First-principles data

[r2SCAN meta-GGA] Ca₂Be(SeO₄)F₄ in I4̄m2: shear modulus = 32 GPa, Young's modulus = 85 GPa
[r2SCAN meta-GGA] Ca₃Pt₂Ge₄ in C2/m: plasma frequency = 3.20 eV, rms Fermi velocity = 4.62 ×10⁵ m/s, resistivity times mean free path = 23.9 ×10⁻¹⁶ Ω m², lowest plasma frequency = 2.56 eV, highest plasma frequency = 3.89 eV, resistivity times mean free path along best axis = 17.5 ×10⁻¹⁶ Ω m²